First-principles data

When hexagonal Be$_{3}$Nb$_{2}$N$_{4}$ [P$\bar{6}$m2] is calculated with r2SCAN, the cell volume is 77.31 Å³ and the number of formula units Z is 1.